crystal, symmetry, functional, remark, result, measured
amorphous Si92La8 oxide, -, r²SCAN+rVV10, a learned potential made the glass, mass density 2.624 g/cm³; Young's modulus 68.189 GPa; ⟨CN_cation⟩ 4.144; bond length averaged over all bonds 1.716 Å; formation energy per atom -3.031 eV atom⁻¹, -
NaCrGe2O6, C2/c, r²SCAN+U, -, ρ 4.59 g/cm³; energy relative to the most stable decomposition products -6 meV/atom, -
ordered In0.25Ga0.75Se, No. 186, r²SCAN, -, ρ 4.93 g/cm³; energy relative to the most stable decomposition products 20 meV/atom; cohesive energy per atom 3.30 eV atom⁻¹, -
ordered RhAs0.8P0.2, No. 14, r²SCAN+rVV10, -, ρ 9.28 g/cm³; energy relative to the most stable decomposition products 79 meV/atom; cohesive energy per atom 5.06 eV atom⁻¹; total density of states (TDOS) at EF 0.42 per eV per atom, -
Ba2YFe3O8, No. 123, r²SCAN+U, -, ρ 6.00 g/cm³; energy relative to the most stable decomposition products 1 meV/atom, -
magnetite (triiron tetraoxide), -, r²SCAN, -, ρ 5.28 g/cm³; energy relative to the most stable decomposition products -31 meV/atom; cohesive energy per atom 5.26 eV atom⁻¹; total density of states (TDOS) at EF 0.45 per eV per atom, "density 5.2 g/cm³ (293 K), cohesive energy 5 eV per atom (heat of atomization of crystalline solid)"
KCo(C2H8N2)(CO3)2·H2O, No. 13, r²SCAN+U+rVV10, -, ρ 2.06 g/cm³; energy relative to the most stable decomposition products 80 meV/atom, -
Sc4RhIn, No. 216, r²SCAN, -, ρ 5.06 g/cm³; energy relative to the most stable decomposition products 21 meV/atom; cohesive energy per atom 4.59 eV atom⁻¹; total density of states (TDOS) at EF 0.53 per eV per atom, -
AgHg2AlS4, No. 121, r²SCAN, -, ρ 5.86 g/cm³; energy relative to the most stable decomposition products 22 meV/atom; cohesive energy per atom 2.96 eV atom⁻¹, -
MnNbOF5·4H2O, No. 4, r²SCAN+rVV10, -, ρ 2.79 g/cm³; energy relative to the most stable decomposition products -6 meV/atom; cohesive energy per atom 4.29 eV atom⁻¹, "MnNbOF5(H2O)4 (orthorhombic): density 2.91 g/cm³ (powder, X-ray density)"
Li8PbBi2ZnO12, No. 3, r²SCAN, -, ρ 6.37 g/cm³; cohesive energy per atom 3.95 eV atom⁻¹, -
Ti5P3, No. 193, r²SCAN, -, ρ 4.77 g/cm³; energy relative to the most stable decomposition products 33 meV/atom; cohesive energy per atom 5.40 eV atom⁻¹; total density of states (TDOS) at EF 0.87 per eV per atom, density 4.82 g/cm³ (X-ray)
a-Si32.2Mg11.9O15.1N40.8, -, r²SCAN+rVV10, a learned potential made the glass, mass density 2.95 g/cm³, -
Li5Zn2GaN4, No. 82, r²SCAN, -, ρ 4.30 g/cm³; energy relative to the most stable decomposition products 16 meV/atom; cohesive energy per atom 3.25 eV atom⁻¹, -
LiBa2Pd, No. 160, r²SCAN+rVV10, -, ρ 4.35 g/cm³; energy relative to the most stable decomposition products 34 meV/atom; cohesive energy per atom 2.91 eV atom⁻¹; total density of states (TDOS) at EF 0.97 per eV per atom, -
NaLi2In3Se3S3, No. 24, r²SCAN+rVV10, -, ρ 3.88 g/cm³; energy relative to the most stable decomposition products 38 meV/atom; cohesive energy per atom 3.51 eV atom⁻¹, -
"Fe-B-Cr amorphous alloy (26 at.% B and 5 at.% Cr, balance Fe)", -, r²SCAN, a learned potential made the glass, mass density 7.181 g/cm³; average coordination number 12.18; bond length averaged over all bonds 2.444 Å; formation energy per atom 0.018 eV atom⁻¹, -
Cs2SnBr2Cl4, No. 139, r²SCAN, -, ρ 3.76 g/cm³; energy relative to the most stable decomposition products 4 meV/atom; cohesive energy per atom 3.07 eV atom⁻¹, -
C11H24Cl6In2Te2, No. 2, HSE06+D3, -, ρ 2.297 g/cm³; mean nearest-neighbour (NN) spacing 1.384 Å; lattice parameter along the a axis 6.690 Å; unit-cell edge length b 12.61 Å; unit-cell parameter c 14.73 Å; mean bond length between the In site and its 3 nearest neighbours 2.367 Å, -
Mg4Si, No. 123, r²SCAN, -, ρ 2.02 g/cm³; energy relative to the most stable decomposition products 136 meV/atom; cohesive energy per atom 2.29 eV atom⁻¹; total density of states (TDOS) at EF 0.28 per eV per atom, -
Sn3P4, No. 215, r²SCAN, -, ρ 4.49 g/cm³; energy relative to the most stable decomposition products 81 meV/atom; cohesive energy per atom 3.30 eV atom⁻¹, -
Co2In2Si3, No. 166, r²SCAN, -, ρ 6.32 g/cm³; cohesive energy per atom 4.30 eV atom⁻¹; total density of states (TDOS) at EF 0.36 per eV per atom, -
CuAgSi4As6, No. 8, GGA-PBEsol, -, ρ 4.782 g/cm³; mean nearest-neighbour (NN) spacing 2.354 Å; lattice parameter along the a axis 6.833 Å; unit-cell edge length b 11.66 Å; unit-cell parameter c 6.830 Å; conventional unit cell angle β 110.7 deg, -
Er5CuS4, No. 12, r²SCAN+rVV10, -, ρ 8.36 g/cm³; energy relative to the most stable decomposition products 18 meV/atom; total density of states (TDOS) at EF 0.39 per eV per atom, -